First-principles data

We ran r2SCAN meta-GGA on NdLuNi2C4 [Amm2] (remark: 4f moments left out) and found that its net moment is 0.00 μB/formula unit.

We ran r2SCAN meta-GGA on Bi2CdS4 [Fd-3m] and found that its magnetic moment per formula unit is 0.00 μB.

When Ta3Re2Ni2C3 [I4/mmm] is calculated with r2SCAN meta-GGA, the total magnetic moment per formula unit is 0.00 μB.

When gallium sesquitelluride [Imm2] is calculated with r2SCAN+rVV10, the magnetic moment per formula unit is 0.00 μB.